Simulation summary

At the PET-OMat-S (machine-learned potential) level, BaSn (space group R-3m) shows a total energy with respect to the P63/mmc structure of 197.7 meV per atom.